Simulation summary

chalcopyrite copper indium telluride | DFT-PBEsol (remark: without LO-TO splitting) | highest-frequency Γ mode without LO–TO splitting 180 cm-1
CuIr in P4/mmm | DFT (LDA) (remark: without LO-TO splitting) | highest-frequency Γ mode without LO–TO splitting 259 cm-1